{"compound": "Cu3Pt3Si2", "space_group": "Pmmm", "method": "PET-OMat-S (machine-learned potential)", "cell volume V [Å³]": 108.0, "number of formula units Z": 1}
{"compound": "AgCuAu2Sn2", "space_group": "Immm", "method": "DFT (PBE)", "cell volume V [Å³]": 238.5, "number of atoms in the cell": 12, "volume per atom [Å³]": 19.88}
{"compound": "rutile MgF2", "space_group": "P4_2/mnm", "method": "r²SCAN+rVV10", "cell volume V [Å³]": 64.44, "number of formula units Z": 2}
{"compound": "KAuTe", "space_group": "P63/mmc", "method": "DFT (PBE)", "cell volume V (6 atoms) [Å³]": 197.0}
{"compound": "FeCuI3", "space_group": "C222_1", "method": "r²SCAN+rVV10", "cell volume V (20 atoms) [Å³]": 643.2}
{"compound": "zinc-blende AlAs", "space_group": "F-43m", "method": "AM05", "cell volume V [Å³]": 183.4, "number of formula units Z": 4}
{"compound": "Ti4MoCo3", "space_group": "P4/mmm", "method": "DFT (r2SCAN)", "cell volume V (Z = 1) [Å³]": 111.7, "volume per atom [Å³]": 13.96}
{"compound": "Li4RbCsI6", "space_group": "C2/m", "method": "DFT (PBE)", "cell volume V [Å³]": 897.2, "number of atoms in the cell": 24}
{"compound": "Al5Mg3YC6", "space_group": "Cm", "method": "r²SCANh", "cell volume V (Z = 2) [Å³]": 364.8}
{"compound": "Zr4KS8", "space_group": "R-3m", "method": "r²SCAN+rVV10", "cell volume V (hexagonal axes, Z = 3) [Å³]": 1060}
{"compound": "GaIn2Sc3", "space_group": "P4/mmm", "method": "DFT (r2SCAN)", "cell volume V [Å³]": 126.0, "number of atoms in the cell": 6}
{"compound": "Te2Cl", "space_group": "Pnma", "method": "DFT (r2SCAN)", "cell volume V (24 atoms) [Å³]": 792.0}
{"compound": "Ta6CrPt", "space_group": "I4/mmm", "method": "DFT (r2SCAN)", "cell volume V [Å³]": 269.6, "number of atoms in the cell": 16}
{"compound": "CoAsO4", "space_group": "C2/m", "method": "vdW-DF3-opt1", "cell volume V (Z = 2) [Å³]": 125.5}
{"compound": "GaZn2Hf3", "space_group": "P-3m1", "method": "r²SCAN+SOC", "cell volume V [Å³]": 106.6, "number of formula units Z": 1}
{"compound": "NiPtGe2", "space_group": "Pmc2_1", "method": "SevenNet-l3i5 (machine-learned potential)", "cell volume V [Å³]": 121.6, "number of formula units Z": 2}
{"compound": "Si2N3H", "space_group": "Cmc2_1", "method": "DFT (r2SCAN)", "cell volume V (24 atoms) [Å³]": 240.2}
{"compound": "Cu4NiP2", "space_group": "Ibam", "method": "r²SCAN+rVV10", "cell volume V (Z = 4) [Å³]": 331.0}
{"compound": "Tc2CeP2", "space_group": "I4/mmm", "method": "DFT (PBE)", "cell volume V [Å³]": 168.8, "number of formula units Z": 2}
{"compound": "α-PbO", "space_group": "P4/nmm", "method": "PBE+D3(BJ)", "cell volume V (4 atoms) [Å³]": 81.28}
{"compound": "BaSbAsBi", "space_group": "Cm", "method": "PET-OMat-S (machine-learned potential)", "cell volume V (16 atoms) [Å³]": 564.3, "volume per atom [Å³]": 35.27}
{"compound": "K3CsSe6", "space_group": "Cm", "method": "DFT (PBEsol)", "cell volume V [Å³]": 620.1, "number of formula units Z": 2}
{"compound": "Sc2C", "space_group": "P-3m1", "method": "DFT (r2SCAN)", "cell volume V [Å³]": 54.13, "number of atoms in the cell": 3}
{"compound": "CdHfSc4", "space_group": "P4/mmm", "method": "WC", "cell volume V (6 atoms) [Å³]": 133.8}